First-principles data

Formula & Symmetry & System & Theory & Largest Zn–ligand distance in the first coordination shell [Å] & (001) out-of-plane strain [%] \\
\hline
Zn$_{3}$TeS$_{2}$ & I2$_{1}$2$_{1}$2$_{1}$ & (001) biaxial strain, ε = +2% & r2SCAN meta-GGA & 2.655 & -1.536 \\